With r2SCAN+rVV10, we obtain for NbTl2Br6 [#14] a Curie temp. of 19 K, a magnetic ordering temperature in the mean-field approximation of 27 K, a θCW of 27 K, a magnon bandwidth of 32 meV, a spin stiffness D of 100 meV Å² and a micromagnetic exchange constant of 0.14 pJ/m. Calculations on RhNiLaSi2 [#119] with DFT-r2SCAN yield a Curie temp. of 176 K, a magnetic ordering temperature in the mean-field approximation of 252 K, a θCW of 237 K and a magnon bandwidth of 491 meV.